Y2Se3 [C2/m] was studied in r²SCAN + SOC, where its intrinsic electrical conductivity in the most conductive direction divided by the relaxation time at 900 K equals 0.00098 ×10¹⁸ per Ω m s, its undoped σ/τ along the second-best conducting axis at 900 K equals 0.00088 ×10¹⁸ per Ω m s and its undoped σ/τ along the least conducting axis at 900 K equals 0.00080 ×10¹⁸ per Ω m s.